Computed values

With r²SCAN, harmonic, we obtain for YNiGe3 in Cmmm a r²SCAN maximum phonon frequency ω_max of 310 1/cm, a softest cell-doubling zone-boundary phonon in r2SCAN (imaginary frequencies given as negative) of 34 1/cm, an upper-to-lower edge frequency ratio of the lowest phonon band gap (r2SCAN, 1 if no gap) of 1 and a volumetric heat capacity at 298 K in the harmonic approximation (r2SCAN) of 2.176 MJ/(m³·K).

With r²SCAN, harmonic, we obtain for Sr₂Au₂Sn in Immm a r²SCAN maximum phonon frequency ω_max of 145 1/cm, a softest cell-doubling zone-boundary phonon in r2SCAN (imaginary frequencies given as negative) of 38 1/cm and an upper bound of the lowest-frequency phonon gap divided by its lower bound (r²SCAN calculation, 1 without a gap) of 1.00.

Calculations on Co₃Be₂B in Cmmm with r²SCAN, harmonic yield a r²SCAN maximum phonon frequency ω_max of 577 1/cm, a softest cell-doubling zone-boundary phonon in r2SCAN (imaginary frequencies given as negative) of 116 1/cm, an upper-to-lower edge frequency ratio of the lowest phonon band gap (r2SCAN, 1 if no gap) of 1.06 and a volumetric heat capacity at 298 K in the harmonic approximation (r2SCAN) of 3.907 MJ/(m³·K).